r²SCAN0 gives trigonal Li₂YBH₄S₂ (space group P3) a total spin moment of 0.00 μB/formula unit.

r2SCAN gives tetragonal cesium sodium oxide CsNaO (space group P4/nmm) a net magnetic moment of 0.00 μB per formula unit.

r2SCAN gives NaGaH3 (space group P21/c) a net moment of 0.00 μB/formula unit.

r2SCAN predicts that tetragonal TiV₂Mn₃ intermetallic (space group P4/mmm) (remark: doubtful) has a total spin moment of 1.51 μB/formula unit.

PBE predicts that monoclinic Li₂TiO₃ (lithium metatitanate) (space group C2/c) has a total magnetic moment of 0.00 μB/formula unit.

r2SCAN predicts that trigonal Y₂Na₃SbO₄ (space group P3̄m1) has a total magnetic moment of 0.00 μB per formula unit.

PBE+U predicts that orthorhombic cesium cobalt titanium oxide Cs₂CoTi₂O₆ (space group C222₁) (remark: another spin order may be lower) has a magnetic moment of 3.00 μB/formula unit.

r2SCAN predicts that CoAg3 (space group Pm-3m) (remark: doubtful; another spin order may be lower) has a magnetic moment of 1.99 μB per formula unit.

r2SCAN gives monoclinic TiNbSn₂ intermetallic (space group C2) a total magnetization of 0.00 μB per formula unit.

r2SCAN predicts that tetragonal titanium cobalt silicide TiCo₂Si₂ (space group I4/mmm) has a magnetic moment of 0.00 μB/formula unit.

r²SCAN+rVV10 gives orthorhombic barium bismuth oxide Ba₅Bi₂O₂ (space group Ima2) a magnetic moment per formula unit of 0.00 μB.

PBE predicts that tetragonal IrPtCu₂ intermetallic (space group P4/mmm) has a total magnetic moment of 0.00 μB per formula unit.

LDA predicts that cubic manganese rhodium telluride MnRhTe (space group F4̄3m) has a net magnetic moment of 4.00 μB/formula unit.

optB86b-vdW gives hexagonal NbHSe₂ (space group P6₃/mmc) a magnetic moment of 0.00 μB/formula unit.

r²SCAN+rVV10 predicts that orthorhombic HfGeSe₃ (space group Pnma) has a total magnetic moment per formula unit of 0.00 μB.

PBE gives hexagonal cesium vanadium telluride CsVTe₃ (space group P6₃/mmc) a total magnetic moment of 0.00 μB per formula unit.